Computed values

DFT-r2SCAN run on Ta2O5 in #8 finished: ΔE_hull = 56 meV atom⁻¹, cohesive energy (E_coh) = 7.34 eV atom⁻¹, D_calc = 8.20 g/cm^3, SOC-corrected formation energy = -3.029 eV atom⁻¹ [lab value: Ta2O5 (phase not stated): cohesive energy 7.16 eV per atom (atomization enthalpy at 298 K, from measured heats, thermochemical cycle), density 8.2 g/cm³ (given as specific gravity); Ta2O5 (β): formation enthalpy -489 kcal/mol, or -3.029 eV/atom (powder, 298.15 K, combustion bomb calorimetry)]
DFT-PBEsol run on Ag2HgSnSe2Te2 in Fmm2 finished: E_f = -0.14 eV atom⁻¹
LAK run on BiScPb2O6 in #225, cell parameters taken from Ba2ScBiO6 (remark: doubtful) finished: hole conductivity effective mass (directional harmonic mean) = 1.695 m_e
r2SCAN shifted to the HSE06 gap run on Li2CeCu2S4 in C2/m finished: refractive index in the long-wavelength limit = 2.69, high-frequency dielectric constant = 7.25, index of refraction at 589 nm = 3.23, double refraction at long wavelengths = 0.547, birefringence at 589 nm = 1.064, E_onset (direct absorption, α = 1/μm) = 1.50 eV
DFT-r2SCAN run on CaMgTe2O6 in #15, for T = 300 K finished: median free path of the heat carriers = 5.2 nm, κ-weighted median phonon speed = 1.8 km/s, median relaxation time of heat-carrying phonons = 3.3 ps
DFT (LDA) run on SrAg2Te2 in I4/mmm finished: conduction-band effective mass = 0.19 m_e
DFT-HSE06 run on C13H9MnNO5 in #74 finished: high-frequency dielectric constant = 2.71, refractive index = 1.65, Δn = 0.154, sub-gap reflectivity R = 0.060, electronic polarizability = 28.0 Å³ per formula unit
DFT-r2SCAN run on BiAgLi2 in #216 finished: E_f = -0.39 eV atom⁻¹
r2SCAN+rVV10 run on cubic LaMg3 (111)/cubic Na2O (111) (remark: this method failed a lab check: work of separation) finished: work of separation = 1.08 J/m^2
DFT-HSE06 run on β-Gd2B4O9 finished: computed minimum direct energy gap = 7.27 eV, computed Eg (with SOC) = 7.03 eV
DFT-HSE06 run on Mn4GaSe8 in F-43m finished: computed band gap in one spin channel = 1.09 eV
r2SCAN+U+rVV10 shifted to the HSE06 gap run on KVCl4 in I41/amd finished: E_onset (direct absorption, α = 1/μm) = 3.48 eV, computed absorption threshold measured from the band-gap energy = 0.05 eV, E_onset (direct absorption, α = 10/μm) = 3.81 eV, optical absorption coefficient for vertical transitions at a wavelength of 589 nm = 0.00 per μm, ideal solar conversion efficiency of a 0.5 micron thick PV cell without phonon-assisted absorption = 1.3 %
r2SCAN+rVV10 run on HoCsSiS4 in #19, for T = 300 K finished: median free path of the heat carriers = 13 nm, κ-weighted median phonon speed = 1.6 km/s, median relaxation time of heat-carrying phonons = 8.6 ps
DFT-r2SCAN run on chalcopyrite SnCdP2 finished: longitudinal wave velocity vl = 4.74 km/s, transverse sound velocity vt = 2.57 km/s, T_Debye = 287 K [lab value: Debye temperature 264 K (chalcopyrite)]
r2SCAN shifted to the HSE06 gap run on gamma-Si3N4 finished: E_onset (direct absorption, α = 10/μm) = 7.27 eV, optical absorption coefficient for vertical transitions at a wavelength of 589 nm = 0.00 per μm, ideal solar conversion efficiency of a 0.5 micron thick PV cell without phonon-assisted absorption = 0.0 %
DFT-r2SCAN run on CaP4 in P21/c, (010) surface, 7.7 Å film finished: specific surface energy = 0.85 J/m^2